## Co3PtMn4 (space group Im-3m)
r2SCAN results
lowest zone-centre optic mode frequency (negative when imaginary): 133.5 cm⁻¹

## Cd$_4$Be$_2$STe$_5$ (space group P3m1)
r2SCAN results
lowest zone-centre optic mode frequency (negative when imaginary): -174.1 cm⁻¹

## PbCl$_4$ (space group I$\bar{4}$2m), P = 4.5 GPa
PET-OMat-S+D3(BJ) (machine-learned potential) results
lowest zone-centre optic mode frequency (negative when imaginary): 61.19 cm⁻¹

## ZrPtO4 (space group I41md)
WC results
lowest zone-centre optic mode frequency (negative when imaginary): 57.19 cm⁻¹

## MgCdSSe (space group P3m1), P = 3 GPa
PBEsol results
lowest zone-centre optic mode frequency (negative when imaginary): 40.30 cm⁻¹
average lattice thermal conductivity at 300 K: 5.808 W/m·K
lattice thermal conductivity perpendicular to the c axis at 300 K: 6.038 W/m·K
lattice thermal conductivity κ$_L$ along c at 300 K: 5.347 W/m·K
orientation-averaged phonon thermal conductivity at 300 K for isotopically pure material: 5.931 W/m·K

## CaMgZn$_2$Al (space group I$\bar{4}$m2)
PET-OMat-S (machine-learned potential) results
lowest zone-centre optic mode frequency (negative when imaginary): 105.8 cm⁻¹

## AuBiS2 (space group R-3m), +1.5% biaxial strain in the (0001) plane
N12 results
lowest zone-centre optic mode frequency (negative when imaginary): 36.01 cm⁻¹
⟨ε$_∞$⟩: 8.739
polarization-averaged long-wavelength refractive index: 2.956

## TeO$_2$ (space group Pmc2$_1$)
HSE06+D3 results
lowest zone-centre optic mode frequency (negative when imaginary): -40.31 cm⁻¹

## HfZrCN (space group Pmma)
PBEsol results
lowest zone-centre optic mode frequency (negative when imaginary): 146.4 cm⁻¹
electron-phonon coupling constant λ: 0.725
electronic mean free path ℓ at 300 K: 4.613 nm

## Mg$_4$PtCu (space group I422)
PET-MAD-S 1.6 (machine-learned potential) results
lowest zone-centre optic mode frequency (negative when imaginary): 112.3 cm⁻¹

## RbKAuP (space group P21/m)
PBEsol results
lowest zone-centre optic mode frequency (negative when imaginary): 41.83 cm⁻¹

## CdCN$_2$ (space group I$\bar{4}$m2)
PBEsol results
lowest zone-centre optic mode frequency (negative when imaginary): 124.3 cm⁻¹
⟨ε$_∞$⟩: 3.484
polarization-averaged long-wavelength refractive index: 1.867
n$_e$ − n$_o$: 0.571

## WTiSe$_3$Te (space group P3m1), (0001) plane strained biaxially by -4.5%, remaining dimensions unchanged
rVV10 results
lowest zone-centre optic mode frequency (negative when imaginary): 17.40 cm⁻¹

## TiNiCuZn (space group F$\bar{4}$3m)
PBEsol results
lowest zone-centre optic mode frequency (negative when imaginary): 138.0 cm⁻¹
electron-phonon coupling constant λ: 0.624
electronic mean free path ℓ at 300 K: 2.050 nm

## SrIrCuZn (space group R3m)
r2SCAN results
lowest zone-centre optic mode frequency (negative when imaginary): 62.59 cm⁻¹

## La$_2$NiN$_2$ (space group I4/mmm)
HSE06 results
lowest zone-centre optic mode frequency (negative when imaginary): 106.3 cm⁻¹

## K$_2$RbNbO$_4$ (space group I$\bar{4}$)
PBEsol results
lowest zone-centre optic mode frequency (negative when imaginary): 70.44 cm⁻¹
⟨ε$_∞$⟩: 2.598
polarization-averaged long-wavelength refractive index: 1.612
n$_e$ − n$_o$: 0.014

## NaAg3ZrS4 (space group P-43m)
HSE06 results
lowest zone-centre optic mode frequency (negative when imaginary): 41.32 cm⁻¹

## SrMgAu$_2$Si$_2$ (space group P$\bar{3}$m1)
PBEsol results
lowest zone-centre optic mode frequency (negative when imaginary): 60.24 cm⁻¹

## Ti$_2$GaGe$_3$ (space group Amm2), biaxial ε$_∥$ = +0.8%, (001) plane
PBEsol results
lowest zone-centre optic mode frequency (negative when imaginary): 102.1 cm⁻¹

## LaY$_2$NC$_2$ (space group P$\bar{3}$m1), biaxial ε$_∥$ = -1%, (0001) plane
PET-OMAD-S (machine-learned potential) results
lowest zone-centre optic mode frequency (negative when imaginary): 78.16 cm⁻¹

## SrAgBi (space group P63mc), on the lattice of CaAgBi
PET-OMat-S (machine-learned potential) results
lowest zone-centre optic mode frequency (negative when imaginary): 59.84 cm⁻¹

## HfZrO$_4$ (space group P$\bar{4}$m2), shear strain of +1.5% between the [001] and [110] directions
r2SCAN results
lowest zone-centre optic mode frequency (negative when imaginary): 82.71 cm⁻¹
average lattice thermal conductivity at 300 K: 3.543 W/m·K
lattice thermal conductivity perpendicular to the c axis at 300 K: 3.856 W/m·K
lattice thermal conductivity κ$_L$ along c at 300 K: 2.917 W/m·K
orientation-averaged phonon thermal conductivity at 300 K for isotopically pure material: 3.547 W/m·K

## CaCuO2 (space group P4/mmm), -2% uniaxial strain along [100]
r2SCAN results
lowest zone-centre optic mode frequency (negative when imaginary): 125.4 cm⁻¹